r2SCAN meta-GGA run on Ca7H12Cl2 (P-6) finished: max. thickness-shear k² = 0.9 %, maximum effective transverse piezoelectric coefficient e31,f = 0.22 C m⁻², highest figure of merit for piezoelectric energy harvesting = 0.54 GPa
r2SCAN meta-GGA run on Ti11Ba2O24 (P1) finished: max. thickness-shear k² = 1.7 %, maximum effective transverse piezoelectric coefficient e31,f = 0.98 C m⁻², highest figure of merit for piezoelectric energy harvesting = 2.9 GPa
r2SCAN meta-GGA run on GaY3O6 (Cmc21) finished: max. thickness-shear k² = 1.4 %, maximum effective transverse piezoelectric coefficient e31,f = 0.36 C m⁻², highest figure of merit for piezoelectric energy harvesting = 1.0 GPa
r²SCAN+rVV10 and r²SCAN run on LaKSiSe4 (P21) finished: max. thickness-shear k² = 3.8 %, maximum effective transverse piezoelectric coefficient e31,f = 0.27 C m⁻², highest figure of merit for piezoelectric energy harvesting = 0.91 GPa
r2SCAN meta-GGA run on HgB4O7 (Pmn21) finished: max. thickness-shear k² = 6.8 %, maximum effective transverse piezoelectric coefficient e31,f = 1.16 C m⁻², highest figure of merit for piezoelectric energy harvesting = 11.8 GPa